1. AgNi(SO$_{4}$)F in P$\bar{1}$, #2: r2SCAN+U hole mass (at 4° from the normal to the ac plane) 20 m_e, hole mass (at 12° from [101]) 21 m_e